DFT results

Q: What does DFT (r2SCAN) give for MoNi4 in I4/m?
A: The average on-site force constant of Mo is 209 N/m and the average on-site force constant of Ni is 154 N/m.

Q: What does r2SCAN+rVV10 give for KAcTiS₄ in P2₁/m?
A: The E_f is -1.9 eV/atom.

Q: What does r2SCAN+U give for GaTi3O6 in P1?
A: The volumetric mass density is 4.22 g/cm3 and the E_hull (compound itself excluded from the hull) is 59 meV/atom.

Q: What does DFT (r2SCAN) give for KNa₃Al₄Ge₄O₁₆ in P2₁?
A: The distance to the convex hull is 3 meV/atom, the cohesive energy per atom is 5.28 eV/atom and the volumetric mass density is 3.30 g/cm3.

Task: estimate the r2SCAN+rVV10 result for a film of PrHg(111) (Pm-3m) on PtS₂(0001) (P-3m1).
Answer: minimum atom–atom distance between film and substrate 2.64 Å and interface dipole -2.75 eV

Q: What does DFT (r2SCAN) give for Ho2O2S in P-3m1?
A: The number of electrons in occupied 5d states per Ho atom is 1.4, the normalized first moment of the occupied Ho 5d projected density of states about the VBM is -3.07 eV, the number of electrons in occupied 2p states per O atom is 4.9, the normalized first moment of the occupied O 2p projected density of states about the VBM is -2.76 eV, the number of electrons in occupied 3p states per S atom is 4.8 and the normalized first moment of the occupied S 3p projected density of states about the VBM is -1.58 eV.

Task: estimate the HSE12s result for Cd₃Hg₅O₈ in P1.
Answer: calculated lowest direct band-gap energy E_dir 1.746 eV

Task: estimate the DFT (r2SCAN) result for InAl2F9 in P321 (at 600 K).
Answer: lattice thermal conductivity (kL) 2.3 W/(m K), κ_lat without phonon-isotope scattering 2.3 W/(m K), lattice thermal conductivity at a grain size of 100 nm 2.1 W/(m K), phonon thermal diffusivity 0.72 mm²/s, heat capacity at constant volume (Cv) 3.16 MJ/(m³ K) and heat-capacity-weighted anharmonic phonon linewidth as a percentage of frequency 5.6

Q: What does r2SCAN+rVV10 give for C₁₈H₁₈Br₂O₁₀ in P-1?
A: The E_f is -0.5 eV/atom.

Task: estimate the DFT (r2SCAN) result for a crystalline Ta₃MoN₄/a-HfO₂ stack, with 4.5 O/nm² at the interface (remark: a learned potential made the glass).
Answer: vacuum work function of the separated metal slab 6.332 eV

Q: What does DFT (r2SCAN) give for a (001) slab of LaAu in Cmcm (LaAu-terminated, with LaAu beneath)?
A: The E_vac − EF is 3.0 eV.

Task: estimate the DFT (r2SCAN) result for Pd₃AuSn₂ in P-3m1.
Answer: maximum ρλ over the transport axes 16.1 ×10⁻¹⁶ Ω m²

Q: What does DFT (r2SCAN) give for Cu3Si in Pmmn?
A: The NN Cu–Si separation is 2.50 Å and the shortest Cu–Cu distance is 2.51 Å.

Q: What does r2SCAN+rVV10 give for C₃H₈NaO₆P in P2₁/c?
A: The average atomic basin volume of sodium from Bader analysis is 8.1 Å³, the average atomic basin volume of hydrogen from Bader analysis is 4.4 Å³, the average atomic basin volume of carbon from Bader analysis is 7.3 Å³, the average atomic basin volume of phosphorus from Bader analysis is 4.6 Å³ and the average atomic basin volume of oxygen from Bader analysis is 16.9 Å³.

Q: What does DFT (r2SCAN) give for Pt2CuSn in I4/mmm?
A: The interband ε2 at 3 eV is 15 and the interband ε2 at 5 eV is 6.8.

Q: What does DFT (r2SCAN) give for Ti₆N in P-31m?
A: The calculated E_gap is 0.0 eV.